Computed values

Zn8TeSe7 (F-43m, #216), Se-on-Zn antisite, site multiplicity 16, Wyckoff letter e, coordinates 0.13 0.13 0.13
functional: r2SCAN with HSE06 band edges
zero-phonon line energy E_ZPL for capture of an electron by the defect with charge +1: 1.63 eV
relaxation energy E_rel (electron capture, initial charge +1): 0.47 eV
average phonon energy ⟨ħω⟩ for electron trapping at a defect of charge +1: 20 meV
S (Huang–Rhys, lower bound) for e⁻ capture at q = +1: 23.2
classical ΔE_b for nonradiative electron capture at charge +1: 0.71 eV
luminescence band maximum for radiative capture of an electron by the defect with charge +1: 1.16 eV

MnFe2Rh (I-4m2, #119)
functional: r2SCAN
magnetisation μ_0M: 0.51 T
P(E_F): -66 %